formula & space group & case & functional & remark & result \\
\hline
In5P2As2Sb & Imm2 & - & r²SCAN & - & transverse speed of sound in a polycrystal 2.347 km/s; elastic Debye temperature 254.7 K \\
amorphous Ga19As36Se45 (at.%) & - & - & r²SCAN & a learned potential made the glass & static dielectric constant 13.653 \\
cubic Na2Te(110)/rhombohedral Al2O3(01-12) interface & - & - & r²SCAN+rVV10 & - & work of separation 0.561 J/m²; shortest distance across 2.34 Å; interface dipole -0.129 eV \\
NbCr2P & Cmcm & - & r²SCAN & - & unscreened plasma energy of free electrons 2.27 eV; least unscreened plasma energy over polarisations 1.86 eV; lowest plasmon 21.18 eV; sunlight absorbed by an opaque piece 42 %; daylight through a 10 nm film 20 %; width of hyperbolic range 0.00 eV \\
Hf6BSb2 & P-62m & - & r²SCAN & - & permittivity at 633 nm (ε1) 3.4; permittivity at 633 nm (ε2) 25 \\
ilmenite-type ZnTiO3 & R-3 & Fe on Zn's site, in the growth that favours it most & r²SCAN with HSE06 band edges & further charges may be stable & formation energy with Fermi level at valence band top (charge +4) -3.85 eV; formation energy with Fermi level at valence band top (charge +3) -4.76 eV; formation energy with Fermi level at valence band top (charge +2) -3.73 eV; formation energy with Fermi level at valence band top (charge +1) -2.81 eV; formation energy with Fermi level at valence band top (charge -1) 4.36 eV \\
MgGeAs2 & I-42d & - & r²SCAN & - & thermal expansion at 300 K (a) 7.5 ppm/K; thermal expansion at 300 K (b) 7.5 ppm/K; thermal expansion at 300 K (c) 1.7 ppm/K \\
NaTlSb4 & C2 & - & r²SCAN+rVV10 & - & volume 31.6 Å³/atom \\
Al2AsPSe8 & C2 & - & DFT-LDA & - & volume 24.4 Å³/atom \\
EuAu5 & P6/mmm & - & r²SCAN & - & shear modulus 27.7 GPa; Young's modulus 76.7 GPa; Poisson ratio 0.38; density 15 g/cm³; hydrostatic bulk modulus 108 GPa; universal anisotropy index 0.55 \\
amorphous HfO2 covered by crystalline WAlC2, interfacial oxygen 2 nm⁻² & - & - & r²SCAN & a learned potential made the glass & work function of the parted electrode 4.945 eV; unrelaxed work of separation 3.119 J/m² \\
alpha-zirconium oxide phosphate & - & electrons as charge carriers & HSE06 + SOC & - & Seebeck coefficient at 600 K (doping 1e+18 per cm³) -699 μV/K; Seebeck coefficient at 600 K (doping 1e+19 per cm³) -500 μV/K; Seebeck coefficient at 600 K (doping 1e+20 per cm³) -302 μV/K; Seebeck coefficient at 600 K (doping 1e+21 per cm³) -109 μV/K \\
P63/mmc Ti2AlN(0001) on P3121 GaAsO4(01-12) & - & - & r²SCAN+rVV10 & this method failed a lab check: work of separation & work of separation 5.44 J/m² \\
CsBaPuCl6 & P-31c & - & r²SCAN+U & - & quadrupole coupling size (Ba) 33.9 MHz; highest NQR line (Ba) 17.0 MHz; field gradient Vzz (Cl) 3.36 ×10²¹ V/m²; field gradient's asymmetry (Cl) 0.61; quadrupole coupling size (Cl) 6.65 MHz; highest NQR line (Cl) 3.53 MHz \\
CsTmZnTe3 & Cmcm & magnesium-for-thulium substitution (Mg_Tm), Δμ at the growth limit of lowest defect ΔHf & r²SCAN+rVV10 with HSE06 band edges & further charges may be stable & formation energy with Fermi level at valence band top (charge +1) 0.96 eV; formation energy with Fermi level at valence band top (charge 0) 0.61 eV; formation energy with Fermi level at valence band top (charge -1) 0.86 eV \\
PtCu6Al7 & P2/m & - & MS-B86bl & - & volume 13.3 Å³/atom \\
Cd4SeS3 & Pmn21 & electrons as charge carriers & HSE06 + SOC & - & highest power factor over relaxation time (300 K) 1.6 ×10¹⁰ W/(m K² s); highest power factor over relaxation time (600 K) 4.4 ×10¹⁰ W/(m K² s); highest power factor over relaxation time (900 K) 7.9 ×10¹⁰ W/(m K² s) \\
cubic LaMg2(110)/tetragonal Bi2O2Te(103) interface & - & - & r²SCAN+rVV10 & this method failed a lab check: work of separation & work of separation 2.18 J/m² \\
SrAg2AlSe4 & I222 & - & r²SCAN+rVV10 & - & shear modulus 19.2 GPa; Young's modulus 51.2 GPa; Poisson ratio 0.34; density 5.54 g/cm³; hydrostatic bulk modulus 50.0 GPa; universal anisotropy index 0.30 \\
Ga3AlP3As & Pmm2 & - & PET-MAD-S 1.6 (machine-learned potential) & - & bulk modulus 75 GPa \\
LaScPt2 & Amm2 & - & r²SCAN & - & plasma frequency 3.99 eV; rms Fermi velocity 4.68 ×10⁵ m/s; resistivity times mean free path 15.7 ×10⁻¹⁶ Ω m²; lowest plasma frequency 2.75 eV; highest plasma frequency 4.59 eV; resistivity times mean free path along best axis 12.5 ×10⁻¹⁶ Ω m² \\
hexagonal MoTe2(0001)/SnSe(100) [Pnma] & - & - & r²SCAN+rVV10 with HSE06 band edges & - & valence offset (film less substrate) -0.391 eV; conduction offset (film less substrate) -0.165 eV \\
BaGa2(P2O7)2 & P-1 & electrons & r²SCAN + SOC & - & Seebeck coefficient at 900 K (doping 1e+18 per cm³) -556 μV/K; Seebeck coefficient at 900 K (doping 1e+19 per cm³) -359 μV/K; Seebeck coefficient at 900 K (doping 1e+20 per cm³) -174 μV/K \\
Ta2Se2S & P21/m & - & r²SCAN & - & elastic constant (C46) 14.4 GPa \\
Mg4Sb2O9 & P-1 & - & HSE & - & calculated band gap 4.21 eV \\
Y5SbTe5 & C2/m & (001) facet, top layer half a layer of Te, then YTe & r²SCAN+rVV10 & - & work function 3.94 eV \\
AmNbO4 & P2/c & - & r²SCAN shifted to the HSE06 gap & - & onset of direct absorption at 1 per μm 3.37 eV; calculated onset above band gap 0.01 eV; onset of direct absorption at 10 per μm 4.77 eV; direct absorption at 589 nm 0.00 per μm; efficiency of an ideal solar cell 0.5 μm thick by direct absorption 1.4 % \\
Tutton salt Tl2Cu(SO4)2·6H2O & - & - & r²SCAN & - & bulk over shear modulus 2.91; longitudinal sound speed 3.25 km/s; transverse sound speed 1.58 km/s; mean sound speed 1.77 km/s; Debye temperature 238 K; minimum lattice thermal conductivity 0.73 W/(m K) \\
orthorhombic germanium monosulfide & - & gallium-for-germanium substitution (Ga_Ge) & HSE & - & transition level above valence band (+1/0) 0.45 eV; transition level below conduction band (+1/0) 1.24 eV; transition level above valence band (0/-1) 0.69 eV; transition level below conduction band (0/-1) 1.00 eV \\
PaPtCu & P63/mmc & - & r²SCAN & - & states at the Fermi level per eV per atom of its element (Pa 6d) 0.48; states at the Fermi level per eV per atom of its element (Pa 5f) 1.07; states at the Fermi level per eV per atom of its element (Pt 5d) 0.084; states at the Fermi level per eV per atom of its element (Cu 3d) 0.034 \\
NiRhIr4 & P4/mmm & - & r²SCAN & - & nearest neighbours (Ni–Ir) 2.59 Å; nearest neighbours (Ir–Ir) 2.68 Å; nearest neighbours (Rh–Rh) 2.70 Å \\
CaSnSe2 & P4/mmm & neutral selenium vacancy defect (Vac_Se) & r²SCAN+rVV10 & - & change of the net moment by a vacancy 0.00 μB \\